Simulation summary

Formula	Symmetry	Theory	Result
CsAgLaBr6	No. 5	r2SCAN+rVV10	distance to the next valence band of its spin 0.46 eV
TlMnIBr2	No. 11	r2SCAN+U+rVV10	distance to the next valence band of its spin 0.02 eV
TlGe2VBr8	No. 147	r2SCAN+U+rVV10	distance to the next valence band of its spin 0.01 eV
NaCmMo2O8	No. 82	DFT-r2SCAN	distance to the next valence band of its spin 0.13 eV
NiSe3O9	No. 9	r2SCAN+U	distance to the next valence band of its spin 0.05 eV
K2VBr5	C2	r2SCAN+U+rVV10	distance to the next valence band of its spin 0.01 eV
PbPtNpO6	P-31c	DFT-r2SCAN	distance to the next valence band of its spin 0.14 eV
RbCmW2O8	No. 15	DFT-r2SCAN	distance to the next valence band of its spin 0.00 eV
molybdenum tribromide	No. 193	r2SCAN+U+rVV10	distance to the next valence band of its spin 0.00 eV
BaCuMgF7	P21/c	DFT-r2SCAN	distance to the next valence band of its spin 0.00 eV
Ca5MnP4	No. 8	DFT-r2SCAN	distance to the next valence band of its spin 0.04 eV
AgCuF3	No. 15	DFT-r2SCAN	distance to the next valence band of its spin 0.00 eV
PuHBr2	R3m	r2SCAN+rVV10	distance to the next valence band of its spin 0.00 eV; distance to the valence top of the other spin 0.02 eV
Ag2NpO2(PO4)2	No. 12	DFT-r2SCAN	distance to the next valence band of its spin 0.85 eV; distance to the valence top of the other spin 0.14 eV
ZnMn(SeO4)2	No. 119	r2SCAN+U	distance to the next valence band of its spin 0.08 eV
K4ScNp3O12	Im-3m	DFT-r2SCAN	distance to the next valence band of its spin 0.51 eV
Fr2MnH5	I4mm	DFT-r2SCAN	distance to the next valence band of its spin 1.21 eV
Gd2Zr2O5Se2	I4/mmm	DFT-r2SCAN	distance to the next valence band of its spin 0.00 eV
Sr3Cr2HfO9	No. 5	r2SCAN+U	distance to the next valence band of its spin 0.03 eV
Zn2Fe3RhO8	No. 166	r2SCAN+U	distance to the next valence band of its spin 0.00 eV
BaLa2Cr2O7	No. 139	r2SCAN+U	distance to the next valence band of its spin 0.00 eV
K2MnCl6	Fm-3m	r2SCAN+U	distance to the next valence band of its spin 0.00 eV
MgMn2S4	No. 10	DFT-r2SCAN	distance to the next valence band of its spin 0.01 eV
K3Mo(PO4)2	P-3m1	r2SCAN+U	distance to the next valence band of its spin 0.20 eV
olivine-type Mn2SnSe4	-	r2SCAN+rVV10	distance to the next valence band of its spin 0.18 eV
BaGeIrO6	P312	DFT-r2SCAN	distance to the next valence band of its spin 0.07 eV
BiAmO3	No. 12	DFT-r2SCAN	distance to the next valence band of its spin 0.25 eV
CmHAt2	P63/mmc	r2SCAN+rVV10	distance to the next valence band of its spin 0.07 eV
Ca2TaVO6	No. 14	r2SCAN+U	distance to the next valence band of its spin 0.00 eV
TbMn2O5	No. 55	r2SCAN+U	distance to the next valence band of its spin 0.00 eV
MgMn3Br8	No. 166	r2SCAN+U+rVV10	distance to the next valence band of its spin 0.00 eV
SrBeNpN3	No. 11	DFT-r2SCAN	distance to the next valence band of its spin 0.34 eV